Calculated properties

DFT (PBE) run on CdF2 (space group Pbcn) finished: volume of the conventional unit cell = 188.7 Å³, number of atoms in the cell = 12
r2SCAN+U run on ZnFeSn2O6 (space group P1) finished: volume of the conventional unit cell = 115.9 Å³, number of formula units Z = 1